DFT results

At the SCAN+rVV10 level, Mn₂B₂Si (Cmmm) (under biaxial strain of -0.8% in the (001) plane) shows a mean atomic volume of 8.2 Å3/atom.
According to r²SCAN, MgAu₂F₈ (P2₁/c) has a rate of change of the band gap with pressure of -31.6 meV/GPa, a theoretical derivative of the band gap with respect to ln V of 0.70 eV, a theoretical aV (lowest direct gap) of 0.89 eV and a bulk modulus of 22.2 GPa.
When WC (P-6m2) is measured, the shear modulus is 270 GPa (ceramic, typical value), the Young's modulus is 696 GPa (simple hexagonal), the Poisson's ratio is 0.22 (hexagonal), the density is 15.77 g/cm³ (X-ray) and the bulk modulus is 439 GPa (hexagonal). According to r²SCAN, hexagonal WC (P-6m2) has a modulus of rigidity of 297 GPa, an E-modulus of 715 GPa, a Poisson's ratio of 0.21, a volumetric mass density of 15.6 g cm⁻³, a bulk modulus of 403 GPa and a universal anisotropic index of 0.15.
According to HSE, Ba₂CaCuGa₂F₁₄ (C2/c) has a theoretical direct band gap of 5.21 eV.
According to r²SCAN, Ca4Ag2Ga (R-3m) has a real part of the dielectric function at 633 nm of -11 and an ε2 at 633 nm of 7.1.
According to r²SCAN, HfSnO4 (I-4m2) (at 300 K) has a median mean free path Λ of thermal energy carriers of 52 nm, a κ-weighted median phonon speed of 2.9 km s⁻¹ and a κ-weighted median phonon relaxation time of 16 ps.
According to GGA-PBEsol, Mg₂TiSiN₄ (Pmn2₁) (under biaxial strain of +0.5% in the (001) plane) has an E_strained − E_unstrained of 0.442 meV atom⁻¹ and a mean in-plane stress σ∥ (positive = tensile) of 1.330 GPa.
At the r²SCAN level, Ni₉IrGe₂ (P4/mmm) shows an imaginary part of the dielectric constant due to interband transitions at 0.5 eV of 97, an imaginary part of the dielectric constant due to interband transitions at 0.75 eV of 62, an imaginary part of the dielectric constant due to interband transitions at 1 eV of 61, an imaginary part of the dielectric constant due to interband transitions at 1.25 eV of 54, an imaginary part of the dielectric constant due to interband transitions at 1.5 eV of 42 and an imaginary part of the dielectric constant due to interband transitions at 2 eV of 24.
At the GGA-PBEsol level, TlNaAg₂Se₂ (P-3m1) shows a compression modulus of 38 GPa.
At the r2SCAN with HSE06 band edges level, Ce_Mg in wolframite-type magnesium tungstate (remark: further charges may be stable) shows a (2+/1+) CTL above the VBM of 2.94 eV, a (2+/1+) CTL below the CBM of 1.90 eV, a (1+/0) CTL above the VBM of 4.27 eV and a (1+/0) CTL below the CBM of 0.57 eV.
At the r²SCAN level, Gd2Zn(SO4)2(TeO3)2 (P-1) (at 300 K) shows a cutoff frequency for 50% of the phonon heat transport in 100 nm grains of 45 cm⁻¹.
At the r²SCAN level, CaInSe₂ (P4/mmm) shows a C13 of 36.48 GPa, a C33 of 81.97 GPa, a C44 of 17.11 GPa, a Voigt-Reuss-Hill Poisson ratio ν_VRH of 0.313, a polycrystalline longitudinal elastic wave velocity vl of 4.111 km s⁻¹ and a speed of sound (shear waves, polycrystal) of 2.143 km s⁻¹.
According to r2SCAN+rVV10, a (110)-oriented La₃InO₆ surface (Cmc2₁) has a surface electron affinity at the semilocal level of 1.99 eV and a surface semi-local DFT ionization potential (IP) of 5.22 eV.
At the r²SCAN level, CuGe₂P₃ (Cc) shows an average electron effective mass of 0.21 m_e.
According to r2SCAN with HSE06 band edges, N on O's site in Na8Ga2O7 (P21/c) (site 4e at 0.4 0.7 0.72, in the growth that favours it most) has a formation energy E_f of the defect with charge +3 for a Fermi level at the top of the valence band of 0.67 eV, a formation energy E_f of the defect with charge +2 for a Fermi level at the top of the valence band of 0.39 eV, a formation energy E_f of the defect with charge 0 for a Fermi level at the top of the valence band of 1.69 eV and a formation energy E_f of the defect with charge -1 for a Fermi level at the top of the valence band of 4.12 eV.
At the r2SCAN+rVV10 level, PbSF (Cmce) shows an E above hull of 38 meV atom⁻¹, a cohesive energy of 3.84 eV per atom, a volumetric mass density of 7.06 g cm⁻³ and a SOC-corrected formation energy of -1.376 eV per atom.
At the r2SCAN+rVV10 level, YPTeSe₃ (P-1) shows an elastic tensor component C24 of -1.5 GPa, an elastic tensor component C25 of 0.3 GPa, an elastic tensor component C26 of -7.4 GPa, an elastic tensor component C34 of 1.2 GPa, an elastic tensor component C35 of 1.8 GPa and an elastic tensor component C36 of 0.8 GPa.
At the r2SCAN+rVV10 level, C₂₂H₁₀Br₂F₄ (P-1) shows a nearest-neighbour bond length d(C–H) of 1.08 Å, a nearest-neighbour bond length d(C–F) of 1.33 Å, a C–C nearest-neighbor distance of 1.36 Å and a nearest-neighbour bond length d(C–Br) of 1.87 Å.
According to HSE, LiSn2N3 (Cmc21) has a net magnetization of 0.00 μ_B/atom.
According to r²SCAN, Ca₄Th₃UN₈ (R-3m) has a magnetisation μ0M of 0.075 T and a spin polarisation at the Fermi level of 60 %.
At the r2SCAN+rVV10 level, Fm-3m Al(111) on P21/c Ba2Bi2O5(100) (remark: this method failed a lab check: work of separation) shows an ideal work of separation (W_sep) of 1.14 J/m2.
At the MACE-MPA-0 (machine-learned potential) level, Pt3Ag2Cu (P-3m1) shows a lowest zone-centre optic mode frequency (negative when imaginary) of 30.92 cm⁻¹.
At the r2SCAN with HSE06 band edges level, Al_N in ScAl₇N₈ (Cm) (Wyckoff 4b, (x, y, z) = (0.03, 0.26, 0.18)) (remark: further charges may be stable) shows a zero-phonon line for hole capture in charge state +2 of 2.75 eV, a relaxation energy E_rel (hole capture, initial charge +2) of 0.76 eV, a mean phonon energy ħω for hole capture at q = +2 of 69 meV, a lower-bound estimate of the Huang–Rhys parameter S for hole trapping in charge state +2 of 10.9, a classical barrier height Eb for nonradiative h⁺ capture at q = +2 of 1.31 eV and a peak photon energy emitted if hole capture by the +2 charge state is radiative of 1.99 eV.
At the r²SCAN level, La₃Co (Cmcm) shows a net magnetization of 0.11 μ_B/atom.